{"formula": "tetragonal FeCd₂Ag", "sg": "P4/mmm, no. 123", "case": "(001) in-plane biaxial strain of +3%, no out-of-plane cell relaxation", "xc": "MACE-MPA-0 (machine-learned potential)", "lowest ω_opt(Γ) (< 0 if imaginary) [cm^-1]": 57.01}
{"formula": "monoclinic K₂InCl₅", "sg": "C2, no. 5", "case": "at the lattice parameters of K₂InBr₅", "xc": "PET-MAD-S 1.6 (machine-learned potential)", "lowest ω_opt(Γ) (< 0 if imaginary) [cm^-1]": 40.93}
{"formula": "Mn3ZnC", "sg": "Pm-3m", "case": "+2.4% biaxial strain in the (110) plane, other dimensions held", "xc": "DFT (PBEsol)", "lowest ω_opt(Γ) (< 0 if imaginary) [cm^-1]": 160.4}
{"formula": "TiAu2", "sg": "I4/mmm", "xc": "r2SCAN meta-GGA", "lowest ω_opt(Γ) (< 0 if imaginary) [cm^-1]": 116.0}